DFT results

C10H11ClO3 [No. 9] by r²SCAN+rVV10 => calculated band gap 4.18 eV
CoPt3 [C2/m], +3.6% biaxial strain in the (001) plane by HSE12s => calculated band gap 0.00 eV
NbOCl2 [C2] by HSE06 => calculated band gap 1.85 eV
Hf2PbCaO6 [No. 44] by LDA => calculated band gap 3.25 eV
ScNbCo4 [F-43m], +2% biaxial strain in the (110) plane, other dimensions held by PBEsol+DMFT => calculated band gap 0.00 eV
InAlAs2 [P3m1], on the lattice of InAlP2 by WC => calculated band gap 0.85 eV
PtNi3Ge4 [No. 6] by r2SCAN => calculated band gap 0.00 eV
NiBa3C4 [No. 12] by HSE06 => calculated band gap 0.00 eV
CaGa2As2 [R-3m] by r²SCAN+rVV10 => calculated band gap 0.17 eV
VCu2NaS4 [No. 111], [110] axis strained uniaxially by +1.2% by TM => calculated band gap 0.99 eV
MoTiVS6 [No. 156], fixed WTiMoS6 cell by rVV10 => calculated band gap 0.00 eV
Ba2Gd2O5 [P4mm] by HSE06 => calculated band gap 3.90 eV
Zn2CdMgTe4 [No. 121] by DD-RSH-CAM with spin-orbit coupling => calculated band gap 2.38 eV
AgMg2GaS4 [Pmn21] by G0W0 with spin-orbit coupling => calculated band gap 3.90 eV
Dy4SiSe3 [I4/mmm] by HSE06 => calculated band gap 0.00 eV
CuPt-ordered AlGaAs2 [No. 160] by G0W0 with spin-orbit coupling => calculated band gap 1.88 eV